Simulation summary

[DFT (r2SCAN)] In₂NiY in Cmcm, neutral Ni vacancy, Ni-rich: unrelaxed formation energy E_f = 1.18 eV, change in total magnetic moment = 0.0 μ_B
[DFT (r2SCAN)] Al₂NiTi₃N in Fd3̄m, neutral N vacancy, N-rich: unrelaxed formation energy E_f = 4.97 eV, change in total magnetic moment = 0.0 μ_B
[DFT (r2SCAN)] Ag₃AsO₄ in P4̄3n, neutral Ag vacancy, Ag-rich: unrelaxed formation energy E_f = 0.94 eV
[DFT (r2SCAN)] Ni2Ga3 in P-3m1, neutral Ga vacancy, site 2d at 1/3 2/3 0.64, Ga-rich (remark: ends as Ni on Ga's site beside a vacancy of Ni): unrelaxed formation energy E_f = 2.42 eV, change in total magnetic moment = 0.0 μ_B
[r²SCAN+rVV10] dehydroxylated pyrophyllite (Al2Si4O11) in P-1, neutral O vacancy, site 1a at 0 0 0, O-rich: unrelaxed formation energy E_f = 6.69 eV, change in total magnetic moment = 0.0 μ_B
[DFT (r2SCAN)] GaSr₂BaO₄F in I4/mcm, neutral Sr vacancy, Sr-rich: unrelaxed formation energy E_f = 9.75 eV, change in total magnetic moment = 2 μ_B
[DFT (r2SCAN)] fluor-topaz (Al₂SiO₄F₂), neutral Si vacancy, Si-rich: unrelaxed formation energy E_f = 16.13 eV
[DFT (r2SCAN)] GaMg₂ in P6̄2c, neutral Mg vacancy, site 6g at 0.28 0 0, Mg-rich: unrelaxed formation energy E_f = 1.04 eV
[DFT (r2SCAN)] Nb₃S₄ in P6₃/m, neutral Nb vacancy, Nb-rich: unrelaxed formation energy E_f = 2.67 eV, change in total magnetic moment = 0.0 μ_B
[DFT (r2SCAN)] HfSb in P2₁3, neutral Sb vacancy, Sb-rich: unrelaxed formation energy E_f = 3.18 eV
[DFT (r2SCAN)] PtMn₂Ti in P4/mmm, neutral Pt vacancy, Pt-rich: unrelaxed formation energy E_f = 4.10 eV, change in total magnetic moment = -0.1 μ_B
[DFT (r2SCAN)] CrZrSi₂ in Pbam, neutral Si vacancy, site 4h at 0.04 0.62 0.5, Si-rich: unrelaxed formation energy E_f = 2.33 eV, change in total magnetic moment = 1.2 μ_B
[DFT (r2SCAN)] V₂CuAg₂BaO₈ in P1̄, neutral Ba vacancy, Ba-rich: unrelaxed formation energy E_f = 10.33 eV
[DFT (r2SCAN)] ordered ZnSe₀.₇₅S₀.₂₅ in R3m, neutral Se vacancy, site 3a at 0 0 0.56, Se-rich: unrelaxed formation energy E_f = 4.54 eV, change in total magnetic moment = 0.0 μ_B
[DFT (r2SCAN)] bcc V, neutral monovacancy, V-rich: unrelaxed formation energy E_f = 2.82 eV
[r²SCAN+rVV10] La₄SiAs₂Se in P2/m, neutral Se vacancy, Se-rich: unrelaxed formation energy E_f = 5.30 eV
[DFT (r2SCAN)] CuPd₄Sr₂Sb₃ in P4̄m2, neutral Sb vacancy, site 2g at 0 0.5 0.87, Sb-rich: unrelaxed formation energy E_f = 2.94 eV, change in total magnetic moment = 0.0 μ_B
[DFT (r2SCAN)] Sn₂Cu₂Sr in C2/m, neutral Cu vacancy, Cu-rich: unrelaxed formation energy E_f = 0.84 eV, change in total magnetic moment = 0.0 μ_B
[DFT (r2SCAN)] tetragonal Mo₂B in I4/mcm, neutral B vacancy, B-rich (remark: Another defect let the crystal relax to a form that is 6 meV per atom lower, so the crystal may be unstable, though in a metal so small a gain may come from the sampling of k-points): unrelaxed formation energy E_f = 2.29 eV, change in total magnetic moment = 0.0 μ_B
[r²SCAN+rVV10] B₂S₂O₉ in C2, neutral B vacancy, B-rich: unrelaxed formation energy E_f = 11.25 eV, change in total magnetic moment = 1 μ_B
[DFT (r2SCAN)] Ga₅MgSc₄ in P4/mmm, neutral Mg vacancy, Mg-rich: unrelaxed formation energy E_f = 0.73 eV, change in total magnetic moment = 0.0 μ_B
[DFT (r2SCAN)] BiYO₂F₂ in P4̄m2, neutral Y vacancy, Y-rich: unrelaxed formation energy E_f = 14.56 eV, change in total magnetic moment = 1 μ_B
[r²SCAN+rVV10] ordered AlSb₀.₅As₀.₅ in I4̄2d, neutral Sb vacancy, Sb-rich: unrelaxed formation energy E_f = 4.57 eV, change in total magnetic moment = 1 μ_B
[DFT (r2SCAN)] Fe2Al3Si in Fd-3m, neutral Si vacancy, Si-rich: unrelaxed formation energy E_f = 1.97 eV, change in total magnetic moment = 0.0 μ_B